Compound, Space group, Theory, Result
Sr2ScO3I, "P4/nmm, tetragonal", r2SCAN+rVV10, calculated minimum direct band gap 4.31 eV; calculated band gap in the presence of spin-orbit coupling 4.00 eV
ordered Cs2S0.5Se0.5, "P4/mmm, tetragonal", PET-OMat-S (machine-learned potential), atomic volume 49.0 Å3/atom